DFT results

r²SCAN predicts that Ba3P3N7 in P2/c, No. 13 has an αh of 3.78, a hole polaron binding energy of 210 meV and a mean polar LO phonon energy of 54 meV.
r²SCAN predicts that trigonal NbLiO3 has an αh of 3.86, a hole polaron binding energy of 346 meV and a mean polar LO phonon energy of 85 meV.
r²SCAN predicts that CaZrS3O12 in R3c, No. 161 has an αh of 12.8 and a mean polar LO phonon energy of 72 meV.
r2SCAN+rVV10 and r2SCAN gives C12H18 in P-1, No. 2 an αh of 0.312, a hole polaron binding energy of 16 meV and a mean polar LO phonon energy of 49 meV.
r²SCAN gives BaTeF6 in Fdd2, No. 43 an αh of 14.6 and a mean polar LO phonon energy of 38 meV.
r2SCAN+rVV10 and r2SCAN predicts that WMoSeS3 in P-6m2 has an αh of 0.014, a hole polaron binding energy of 0.55 meV and a hole-polaron mass m_pol of 0.74 mₑ.
r2SCAN+rVV10 and r2SCAN gives sulvanite-type VCu3Te4 in P-43m, No. 215 an αh of 0.138, a hole polaron binding energy of 1.9 meV, a hole-polaron mass m_pol of 0.53 mₑ and a mean polar LO phonon energy of 14 meV.